Computed values

[r2SCAN] BaSbAs₂ in C2/m, #12, 4 GPa: longest distance from As to its first shell of neighbours = 2.629 Å, change in volume = -8.733 %